Computed values

Pt3Se4Te2 [C2/m] was studied in MACE-MPA-0 (machine-learned potential), where its unit cell volume equals 433.3 Å³ and its number of formula units Z equals 2. La2WO5 [P4/nmm] was studied in r2SCAN meta-GGA, where its unit cell volume equals 236.6 Å³ and its number of atoms in the cell equals 16. TaGe [P6_3/mmc] was studied in GGA-PBEsol, where its unit cell volume equals 85.80 Å³ and its number of formula units Z equals 2. Within r2SCAN meta-GGA, CaIrSn3 [I4mm] is found to have a unit cell volume (Z = 2) of 251.4 Å³.